Calculated properties

| Formula | Theory | Remark | Result |
|---|---|---|---|
| a-GeTeSeS (atomic ratio Ge:Te:Se:S = 33:29:7:31) | r²SCAN+rVV10 | a learned potential made the glass | vibrational specific heat (harmonic, T = 100 K) 0.209 J/g·K; vibrational specific heat (harmonic, T = 150 K) 0.254 J/g·K; vibrational specific heat (harmonic, T = 200 K) 0.279 J/g·K; vibrational specific heat (harmonic, T = 250 K) 0.294 J/g·K; vibrational specific heat (harmonic, T = 300 K) 0.303 J/g·K; vibrational specific heat (harmonic, T = 400 K) 0.312 J/g·K |
| amorphous Si30Ge29Se22S19 | r²SCAN+rVV10 | a learned potential made the glass | vibrational specific heat (harmonic, T = 100 K) 0.245 J/g·K; vibrational specific heat (harmonic, T = 150 K) 0.319 J/g·K; vibrational specific heat (harmonic, T = 200 K) 0.366 J/g·K; vibrational specific heat (harmonic, T = 250 K) 0.396 J/g·K; vibrational specific heat (harmonic, T = 300 K) 0.415 J/g·K; vibrational specific heat (harmonic, T = 400 K) 0.437 J/g·K |
| a-AgSbSe (atomic ratio Ag:Sb:Se = 5:45:50) | r²SCAN+rVV10 | a learned potential made the glass | vibrational specific heat (harmonic, T = 100 K) 0.196 J/g·K; vibrational specific heat (harmonic, T = 150 K) 0.222 J/g·K; vibrational specific heat (harmonic, T = 200 K) 0.234 J/g·K; vibrational specific heat (harmonic, T = 250 K) 0.239 J/g·K; vibrational specific heat (harmonic, T = 300 K) 0.242 J/g·K; vibrational specific heat (harmonic, T = 400 K) 0.246 J/g·K |
| a-SiCN:H (33 at.% Si, 11 at.% C, 28 at.% N and 28 at.% H, mass density 2.725 g cm⁻³) | r²SCAN+rVV10 | a learned potential made the glass | vibrational specific heat (harmonic, T = 100 K) 0.184 J/g·K; vibrational specific heat (harmonic, T = 150 K) 0.350 J/g·K; vibrational specific heat (harmonic, T = 200 K) 0.510 J/g·K; vibrational specific heat (harmonic, T = 250 K) 0.660 J/g·K; vibrational specific heat (harmonic, T = 300 K) 0.791 J/g·K; vibrational specific heat (harmonic, T = 400 K) 0.998 J/g·K |
| amorphous CoFeB alloy (atomic ratio Co:Fe:B = 38:38:24) | DFT-r2SCAN | a learned potential made the glass | vibrational specific heat (harmonic, T = 100 K) 0.228 J/g·K; vibrational specific heat (harmonic, T = 150 K) 0.329 J/g·K; vibrational specific heat (harmonic, T = 200 K) 0.392 J/g·K; vibrational specific heat (harmonic, T = 250 K) 0.432 J/g·K; vibrational specific heat (harmonic, T = 300 K) 0.458 J/g·K; vibrational specific heat (harmonic, T = 400 K) 0.489 J/g·K |
| amorphous In81Sn11Zn8 oxide | r²SCAN+rVV10 | a learned potential made the glass | vibrational specific heat (harmonic, T = 100 K) 0.167 J/g·K; vibrational specific heat (harmonic, T = 150 K) 0.242 J/g·K; vibrational specific heat (harmonic, T = 200 K) 0.298 J/g·K; vibrational specific heat (harmonic, T = 250 K) 0.339 J/g·K; vibrational specific heat (harmonic, T = 300 K) 0.367 J/g·K; vibrational specific heat (harmonic, T = 400 K) 0.403 J/g·K |
| a-Al25.9Hf6.6La6.2O61.3 | r²SCAN+rVV10 | a learned potential made the glass | vibrational specific heat (harmonic, T = 100 K) 0.171 J/g·K; vibrational specific heat (harmonic, T = 150 K) 0.269 J/g·K; vibrational specific heat (harmonic, T = 200 K) 0.351 J/g·K; vibrational specific heat (harmonic, T = 250 K) 0.416 J/g·K; vibrational specific heat (harmonic, T = 300 K) 0.467 J/g·K; vibrational specific heat (harmonic, T = 400 K) 0.536 J/g·K |
| a-InSe (atomic ratio In:Se = 12:88) | r²SCAN+rVV10 | a learned potential made the glass | vibrational specific heat (harmonic, T = 500 K) 0.295 J/g·K; vibrational specific heat (harmonic, T = 600 K) 0.296 J/g·K |
| a-SiN:H (50 at.% Si, 34 at.% N and 16 at.% H, mass density 2.310 g cm⁻³) | r²SCAN+rVV10 | a learned potential made the glass | vibrational specific heat (harmonic, T = 100 K) 0.228 J/g·K; vibrational specific heat (harmonic, T = 150 K) 0.394 J/g·K; vibrational specific heat (harmonic, T = 200 K) 0.541 J/g·K; vibrational specific heat (harmonic, T = 250 K) 0.664 J/g·K; vibrational specific heat (harmonic, T = 300 K) 0.766 J/g·K; vibrational specific heat (harmonic, T = 400 K) 0.914 J/g·K |
| a-GaTeS (atomic ratio Ga:Te:S = 22:53:25) | r²SCAN+rVV10 | a learned potential made the glass; the alloy has partly unmixed | vibrational specific heat (harmonic, T = 500 K) 0.268 J/g·K; vibrational specific heat (harmonic, T = 600 K) 0.270 J/g·K |
| amorphous In49Ga19Sn18Zn14 oxide | r²SCAN+rVV10 | a learned potential made the glass | vibrational specific heat (harmonic, T = 100 K) 0.176 J/g·K; vibrational specific heat (harmonic, T = 150 K) 0.256 J/g·K; vibrational specific heat (harmonic, T = 200 K) 0.317 J/g·K; vibrational specific heat (harmonic, T = 250 K) 0.362 J/g·K; vibrational specific heat (harmonic, T = 300 K) 0.394 J/g·K; vibrational specific heat (harmonic, T = 400 K) 0.435 J/g·K |
| a-In26.8Ga13.2O60 | r²SCAN+rVV10 | a learned potential made the glass | vibrational specific heat (harmonic, T = 500 K) 0.455 J/g·K; vibrational specific heat (harmonic, T = 600 K) 0.468 J/g·K |
| amorphous Zr82La18 oxynitride with 42% N | r²SCAN+rVV10 | a learned potential made the glass | vibrational specific heat (harmonic, T = 500 K) 0.469 J/g·K; vibrational specific heat (harmonic, T = 600 K) 0.483 J/g·K |
| a-SbTeS (atomic ratio Sb:Te:S = 5:22:73) | r²SCAN+rVV10 | a learned potential made the glass | vibrational specific heat (harmonic, T = 100 K) 0.263 J/g·K; vibrational specific heat (harmonic, T = 150 K) 0.322 J/g·K; vibrational specific heat (harmonic, T = 200 K) 0.358 J/g·K; vibrational specific heat (harmonic, T = 250 K) 0.380 J/g·K; vibrational specific heat (harmonic, T = 300 K) 0.394 J/g·K; vibrational specific heat (harmonic, T = 400 K) 0.410 J/g·K |
| a-Hf29.3Ti4O66.7 | r²SCAN+rVV10 | a learned potential made the glass | vibrational specific heat (harmonic, T = 100 K) 0.120 J/g·K; vibrational specific heat (harmonic, T = 150 K) 0.180 J/g·K; vibrational specific heat (harmonic, T = 200 K) 0.227 J/g·K; vibrational specific heat (harmonic, T = 250 K) 0.263 J/g·K; vibrational specific heat (harmonic, T = 300 K) 0.289 J/g·K; vibrational specific heat (harmonic, T = 400 K) 0.323 J/g·K |
| a-Zn22.4Sn18.4O59.2 | r²SCAN+rVV10 | a learned potential made the glass | vibrational specific heat (harmonic, T = 500 K) 0.491 J/g·K; vibrational specific heat (harmonic, T = 600 K) 0.505 J/g·K |
| amorphous Al45Sr27Si23Ba5 oxynitride with 32% N | r²SCAN+rVV10 | a learned potential made the glass | vibrational specific heat (harmonic, T = 500 K) 0.691 J/g·K; vibrational specific heat (harmonic, T = 600 K) 0.724 J/g·K |
| a-Si23.7Ca14.5O61.8 | r²SCAN+rVV10 | a learned potential made the glass | vibrational specific heat (harmonic, T = 100 K) 0.288 J/g·K; vibrational specific heat (harmonic, T = 150 K) 0.441 J/g·K; vibrational specific heat (harmonic, T = 200 K) 0.561 J/g·K; vibrational specific heat (harmonic, T = 250 K) 0.656 J/g·K; vibrational specific heat (harmonic, T = 300 K) 0.733 J/g·K; vibrational specific heat (harmonic, T = 400 K) 0.845 J/g·K |
| amorphous Al42Y32Hf26 oxynitride with 35% N | r²SCAN+rVV10 | a learned potential made the glass | vibrational specific heat (harmonic, T = 100 K) 0.155 J/g·K; vibrational specific heat (harmonic, T = 150 K) 0.238 J/g·K; vibrational specific heat (harmonic, T = 200 K) 0.307 J/g·K; vibrational specific heat (harmonic, T = 250 K) 0.360 J/g·K; vibrational specific heat (harmonic, T = 300 K) 0.400 J/g·K; vibrational specific heat (harmonic, T = 400 K) 0.452 J/g·K |
| a-Si–La–Al–O–N (23.6 at.% Si, 10.2 at.% La, 6.9 at.% Al, 32.7 at.% O and 26.7 at.% N) | r²SCAN+rVV10 | a learned potential made the glass | vibrational specific heat (harmonic, T = 100 K) 0.183 J/g·K; vibrational specific heat (harmonic, T = 150 K) 0.286 J/g·K; vibrational specific heat (harmonic, T = 200 K) 0.374 J/g·K; vibrational specific heat (harmonic, T = 250 K) 0.446 J/g·K; vibrational specific heat (harmonic, T = 300 K) 0.506 J/g·K; vibrational specific heat (harmonic, T = 400 K) 0.593 J/g·K |
| a-Si21Ge8.3Zr4O66.7 | r²SCAN+rVV10 | a learned potential made the glass; the cells have voids | vibrational specific heat (harmonic, T = 500 K) 0.770 J/g·K; vibrational specific heat (harmonic, T = 600 K) 0.814 J/g·K |
| a-Zn17.4Al13.5Ga12.6O56.5 | r²SCAN+rVV10 | a learned potential made the glass | vibrational specific heat (harmonic, T = 100 K) 0.229 J/g·K; vibrational specific heat (harmonic, T = 150 K) 0.341 J/g·K; vibrational specific heat (harmonic, T = 200 K) 0.431 J/g·K; vibrational specific heat (harmonic, T = 250 K) 0.501 J/g·K; vibrational specific heat (harmonic, T = 300 K) 0.554 J/g·K; vibrational specific heat (harmonic, T = 400 K) 0.625 J/g·K |
| a-Al37.3Ta2O60.8 | r²SCAN+rVV10 | a learned potential made the glass | vibrational specific heat (harmonic, T = 500 K) 0.890 J/g·K; vibrational specific heat (harmonic, T = 600 K) 0.938 J/g·K |
| a-Ti24Si9.3O66.7 | r²SCAN+rVV10 | a learned potential made the glass | vibrational specific heat (harmonic, T = 500 K) 0.854 J/g·K; vibrational specific heat (harmonic, T = 600 K) 0.894 J/g·K |
| a-Al–O–N (44.4 at.% Al, 33.3 at.% O and 22.2 at.% N) | r²SCAN+rVV10 | a learned potential made the glass | vibrational specific heat (harmonic, T = 100 K) 0.200 J/g·K; vibrational specific heat (harmonic, T = 150 K) 0.372 J/g·K; vibrational specific heat (harmonic, T = 200 K) 0.531 J/g·K; vibrational specific heat (harmonic, T = 250 K) 0.665 J/g·K; vibrational specific heat (harmonic, T = 300 K) 0.771 J/g·K; vibrational specific heat (harmonic, T = 400 K) 0.918 J/g·K |
| a-Zr26.7Y8O65.3 | r²SCAN+rVV10 | a learned potential made the glass | vibrational specific heat (harmonic, T = 100 K) 0.180 J/g·K; vibrational specific heat (harmonic, T = 150 K) 0.282 J/g·K; vibrational specific heat (harmonic, T = 200 K) 0.360 J/g·K; vibrational specific heat (harmonic, T = 250 K) 0.417 J/g·K; vibrational specific heat (harmonic, T = 300 K) 0.458 J/g·K; vibrational specific heat (harmonic, T = 400 K) 0.508 J/g·K |
| a-GeTeSeS (atomic ratio Ge:Te:Se:S = 34:26:30:10) | r²SCAN+rVV10 | a learned potential made the glass | vibrational specific heat (harmonic, T = 100 K) 0.204 J/g·K; vibrational specific heat (harmonic, T = 150 K) 0.242 J/g·K; vibrational specific heat (harmonic, T = 200 K) 0.262 J/g·K; vibrational specific heat (harmonic, T = 250 K) 0.272 J/g·K; vibrational specific heat (harmonic, T = 300 K) 0.278 J/g·K; vibrational specific heat (harmonic, T = 400 K) 0.285 J/g·K |
| a-Hf17.5Si8Lu4.9Al4.5O65.1 | r²SCAN+rVV10 | a learned potential made the glass | vibrational specific heat (harmonic, T = 500 K) 0.401 J/g·K; vibrational specific heat (harmonic, T = 600 K) 0.418 J/g·K |
| a-In26.4Si11.3O62.3 | r²SCAN+rVV10 | a learned potential made the glass | vibrational specific heat (harmonic, T = 500 K) 0.498 J/g·K; vibrational specific heat (harmonic, T = 600 K) 0.518 J/g·K |
| amorphous Zn53Sn34W13 oxide | r²SCAN+rVV10 | a learned potential made the glass | vibrational specific heat (harmonic, T = 100 K) 0.184 J/g·K; vibrational specific heat (harmonic, T = 150 K) 0.263 J/g·K; vibrational specific heat (harmonic, T = 200 K) 0.323 J/g·K; vibrational specific heat (harmonic, T = 250 K) 0.368 J/g·K; vibrational specific heat (harmonic, T = 300 K) 0.401 J/g·K; vibrational specific heat (harmonic, T = 400 K) 0.443 J/g·K |
| a-GeAsSe (atomic ratio Ge:As:Se = 38:29:33) | r²SCAN+rVV10 | a learned potential made the glass | vibrational specific heat (harmonic, T = 100 K) 0.221 J/g·K; vibrational specific heat (harmonic, T = 150 K) 0.270 J/g·K; vibrational specific heat (harmonic, T = 200 K) 0.293 J/g·K; vibrational specific heat (harmonic, T = 250 K) 0.306 J/g·K; vibrational specific heat (harmonic, T = 300 K) 0.313 J/g·K; vibrational specific heat (harmonic, T = 400 K) 0.320 J/g·K |
| amorphous Fe71B23C6 | DFT-r2SCAN | a learned potential made the glass | vibrational specific heat (harmonic, T = 100 K) 0.225 J/g·K; vibrational specific heat (harmonic, T = 150 K) 0.334 J/g·K; vibrational specific heat (harmonic, T = 200 K) 0.405 J/g·K; vibrational specific heat (harmonic, T = 250 K) 0.452 J/g·K; vibrational specific heat (harmonic, T = 300 K) 0.483 J/g·K; vibrational specific heat (harmonic, T = 400 K) 0.520 J/g·K |